Computed values

VRhInO$_{6}$ (P-1) was studied in r2SCAN meta-GGA (remark: the magnetic order is undecided), where its total magnetic moment equals 1.00 μB/formula unit.
HfAg$_{4}$Te$_{4}$ (Pbam) was studied in r2SCAN meta-GGA, where its net moment per formula unit equals 0.00 μB.